Calculated properties

At the r²SCAN level, the (202̄1) surface plane of silver thioaluminate (AgAlS₂) in P3m1, #156 shows an E_surf of 0.40 J m-2.
According to r²SCAN, Ti₂CuAuSi₂(102) in Pmc2₁, #26 has an E_surf of 1.46 J m-2.
At the r²SCAN level, PrCu₂Ge₂(112) in I4/mmm, #139 shows an E_surf of 1.27 J m-2.
At the r²SCAN+rVV10 level, B₅AsP₄(112) in I4̄, #82 shows an E_surf of 2.37 J m-2.